Computed values

monoclinic AcCo$_4$O$_8$ [#12] by r2SCAN+U shifted to the HSE06 gap → calculated onset above band gap 0.32 eV, onset of direct absorption at 10 per μm 2.72 eV, direct absorption at 589 nm 0.00 per μm, efficiency of an ideal solar cell 0.5 μm thick by direct absorption 9.4 %
Ga2Br2Cl [P-1] by r2SCAN+rVV10 shifted to the HSE06 gap → calculated onset above band gap 0.25 eV, onset of direct absorption at 10 per μm 2.71 eV, direct absorption at 589 nm 0.00 per μm, efficiency of an ideal solar cell 0.5 μm thick by direct absorption 8.8 %
LiTb2FeO6 [R-3] by r2SCAN+U shifted to the HSE06 gap (remark: 4f levels left out) → calculated onset above band gap 0.12 eV, onset of direct absorption at 10 per μm 2.94 eV, direct absorption at 589 nm 0.00 per μm, efficiency of an ideal solar cell 0.5 μm thick by direct absorption 8.3 %
Na2AgHgF8 [P-1] by r2SCAN shifted to the HSE06 gap → calculated onset above band gap 0.69 eV, onset of direct absorption at 10 per μm 2.94 eV, direct absorption at 589 nm 0.00 per μm, efficiency of an ideal solar cell 0.5 μm thick by direct absorption 3.0 %
MgZn2P2 [P-3m1] by r2SCAN shifted to the HSE06 gap → calculated onset above band gap 1.50 eV, onset of direct absorption at 10 per μm 2.86 eV, direct absorption at 589 nm 0.00 per μm, efficiency of an ideal solar cell 0.5 μm thick by direct absorption 3.4 %
Sr2Cu2US5 [C2/m] by r2SCAN shifted to the HSE06 gap → calculated onset above band gap 0.14 eV, onset of direct absorption at 10 per μm 2.67 eV, direct absorption at 589 nm 7.9 per μm, efficiency of an ideal solar cell 0.5 μm thick by direct absorption 24.2 %
monoclinic Na$_3$PuSb$_2$Se$_6$ [#12] by r2SCAN+rVV10 shifted to the HSE06 gap → calculated onset above band gap 0.35 eV, onset of direct absorption at 10 per μm 3.06 eV, direct absorption at 589 nm 0.00 per μm, efficiency of an ideal solar cell 0.5 μm thick by direct absorption 11.4 %
monoclinic Ag$_3$K$_4$O$_6$ [#12] by r2SCAN shifted to the HSE06 gap → calculated onset above band gap 0.01 eV, onset of direct absorption at 10 per μm 1.05 eV, direct absorption at 589 nm 0.00 per μm, efficiency of an ideal solar cell 0.5 μm thick by direct absorption 19.5 %
monoclinic Na$_2$SbTe$_4$Tm [#10] by r2SCAN+rVV10 shifted to the HSE06 gap (remark: 4f levels left out) → calculated onset above band gap 0.43 eV, onset of direct absorption at 10 per μm 2.17 eV, direct absorption at 589 nm 6.4 per μm, efficiency of an ideal solar cell 0.5 μm thick by direct absorption 19.7 %
trigonal Bi$_2$Te$_3$ [#164] by r2SCAN+rVV10 shifted to the HSE06 gap → calculated onset above band gap 0.20 eV, onset of direct absorption at 10 per μm 1.56 eV, direct absorption at 589 nm 45 per μm, efficiency of an ideal solar cell 0.5 μm thick by direct absorption 26.9 %
MgMoN2 [P63/mmc] by r2SCAN shifted to the HSE06 gap → calculated onset above band gap 1.15 eV, onset of direct absorption at 10 per μm 2.85 eV, direct absorption at 589 nm 0.00 per μm, efficiency of an ideal solar cell 0.5 μm thick by direct absorption 6.3 %
monoclinic MnO$_{16}$P$_4$V$_3$ [#6] by r2SCAN+U shifted to the HSE06 gap → calculated onset above band gap 0.15 eV, onset of direct absorption at 10 per μm 1.11 eV, direct absorption at 589 nm 2.8 per μm, efficiency of an ideal solar cell 0.5 μm thick by direct absorption 25.9 %
Na2NiPd2O6 [C2/m] by r2SCAN+U shifted to the HSE06 gap → calculated onset above band gap 0.07 eV, onset of direct absorption at 10 per μm 3.42 eV, direct absorption at 589 nm 0.00 per μm, efficiency of an ideal solar cell 0.5 μm thick by direct absorption 7.2 %
trigonal CaINiO$_6$ [#149] by r2SCAN shifted to the HSE06 gap → calculated onset above band gap 0.12 eV, onset of direct absorption at 10 per μm 2.53 eV, direct absorption at 589 nm 0.00 per μm, efficiency of an ideal solar cell 0.5 μm thick by direct absorption 11.8 %
orthorhombic CrRb$_2$S$_4$Zn [#70] by r2SCAN+rVV10 shifted to the HSE06 gap → calculated onset above band gap 0.02 eV, onset of direct absorption at 10 per μm 2.46 eV, direct absorption at 589 nm 0.00 per μm, efficiency of an ideal solar cell 0.5 μm thick by direct absorption 14.7 %
monoclinic BaF$_6$W [#12] by r2SCAN+U shifted to the HSE06 gap → calculated onset above band gap 3.43 eV, onset of direct absorption at 10 per μm 6.64 eV, direct absorption at 589 nm 0.00 per μm, efficiency of an ideal solar cell 0.5 μm thick by direct absorption 1.3 %
monoclinic Ba$_6$Br$_3$PRh$_2$ [#12] by r2SCAN+rVV10 shifted to the HSE06 gap → calculated onset above band gap 0.28 eV, onset of direct absorption at 10 per μm 1.78 eV, direct absorption at 589 nm 29 per μm, efficiency of an ideal solar cell 0.5 μm thick by direct absorption 25.3 %
K3USe4 [P2/c] by r2SCAN+rVV10 shifted to the HSE06 gap → calculated onset above band gap 0.17 eV, onset of direct absorption at 10 per μm 2.60 eV, direct absorption at 589 nm 0.00 per μm, efficiency of an ideal solar cell 0.5 μm thick by direct absorption 14.4 %